Computed values

Within DFT-r2SCAN, ZnHf3 [Pm-3m] is found to have a volume of the unit cell of 78.96 Å³ and a number of formula units Z of 1. Within r2SCAN+D3(BJ), ZrSeTe [C2/m] is found to have a volume of the unit cell (Z = 4) of 341.5 Å³. Within DFT-PBE, IrLi [P-6m2] is found to have a volume of the unit cell of 27.06 Å³, a number of atoms in the cell of 2 and a volume per atom of 13.53 Å³. GaZr3 [Pm-3m] was studied in MS2, where its volume of the unit cell (Z = 1) equals 81.12 Å³. Within DFT-PBE, NbBiPb2O6 [P4/mmm] is found to have a volume of the unit cell (10 atoms) of 156.9 Å³. B6N5P [Cm] was studied in rev-vdW-DF2, where its volume of the unit cell equals 260.0 Å³ and its number of formula units Z equals 2. Sn2Cu2Ca [C2/m] was studied in DFT-r2SCAN, where its volume of the unit cell (10 atoms) equals 211.2 Å³. Within DFT-PBEsol, Sr3N2 [C2/m] is found to have a volume of the unit cell (30 atoms) of 625.3 Å³ and a volume per atom of 20.84 Å³. Within PET-MAD-S 1.6 (machine-learned potential), wurtzite InAs [P63mc] is found to have a volume of the unit cell of 113.7 Å³, a number of atoms in the cell of 4 and a volume per atom of 28.41 Å³. Within r2SCAN+SOC, WTa8 [I4/mmm] is found to have a volume of the unit cell (Z = 2) of 319.9 Å³. PbBaSi2O6 [P2_1] was studied in r2SCAN+rVV10, where its volume of the unit cell (Z = 2) equals 308.4 Å³. Within DFT-PBEsol, Al2YLaO6 [R32] is found to have a volume of the unit cell (hexagonal axes, 30 atoms) of 313.8 Å³ and a volume per atom of 10.46 Å³. Within PET-OMat-S (machine-learned potential), PtMn2W [P4/mmm] is found to have a volume of the unit cell of 54.70 Å³ and a number of formula units Z of 1. NbScBa4Se8 [C2/m] was studied in PET-MAD-S 1.6 (machine-learned potential), where its volume of the unit cell (28 atoms) equals 856.4 Å³. Within SevenNet-0 (machine-learned potential), AuLi2As [Fm-3m] is found to have a volume of the unit cell of 251.1 Å³ and a number of formula units Z of 4. Within MACE-MPA-0 (machine-learned potential), Fe3Pt2Ni3 [P4mm] is found to have a volume of the unit cell (8 atoms) of 102.0 Å³. TiW [Cmmm] was studied in DFT (LDA), where its volume of the unit cell equals 60.96 Å³ and its number of atoms in the cell equals 4. Pt6CuSb [Fm-3m] was studied in vdW-DF-C09, where its volume of the unit cell (Z = 4) equals 495.2 Å³. Within r2SCANh, AuLiCl2 [R-3m] is found to have a volume of the unit cell (hexagonal axes) of 257.6 Å³ and a number of formula units Z of 3. Within SevenNet-0 (machine-learned potential), CrVSe2 [P-3m1] (remark: not the ground state) is found to have a volume of the unit cell (Z = 1) of 71.34 Å³ and a volume per atom of 17.83 Å³. Within DFT (LDA), Li2PtH2 [I4/mmm] is found to have a volume of the unit cell of 92.09 Å³, a number of atoms in the cell of 10 and a volume per atom of 9.209 Å³. AuPt2Ca8 [Cm] was studied in DFT-r2SCAN, where its volume of the unit cell equals 672.3 Å³ and its number of atoms in the cell equals 22. Within PBE+D3, Gd4GaSbS9 [Aea2] is found to have a volume of the unit cell (Z = 8) of 2596 Å³ and a volume per atom of 21.63 Å³. Within DFT-r2SCAN, PdPt5Ta4 [P4/mmm] is found to have a volume of the unit cell of 159.6 Å³ and a number of atoms in the cell of 10. Al4Cu [I4/m] was studied in DFT-PBEsol, where its volume of the unit cell (10 atoms) equals 151.3 Å³. Within r2SCAN+rVV10, Ru2NaCsO6 [P-31m] is found to have a volume of the unit cell (10 atoms) of 164.1 Å³ and a volume per atom of 16.41 Å³. Within DFT-r2SCAN, Ru2SrAsP [I4mm] is found to have a volume of the unit cell (10 atoms) of 191.1 Å³. P4NI [P3m1] was studied in DFT (LDA), where its volume of the unit cell equals 225.0 Å³ and its number of atoms in the cell equals 12. TiZrN2 [P4/mmm] was studied in PET-MAD-S 1.6 (machine-learned potential), where its volume of the unit cell (4 atoms) equals 43.99 Å³. NaCaSb [Pnma] was studied in DFT-r2SCAN, where its volume of the unit cell (Z = 4) equals 378.4 Å³ and its volume per atom equals 31.53 Å³. CuAgZr4 [C2/m] was studied in PET-OMAD-S (machine-learned potential), where its volume of the unit cell (Z = 2) equals 236.2 Å³ and its volume per atom equals 19.68 Å³. CeFrTe2 [R-3m] was studied in r2SCAN+rVV10, where its volume of the unit cell (hexagonal axes, Z = 3) equals 516.7 Å³ and its volume per atom equals 43.06 Å³.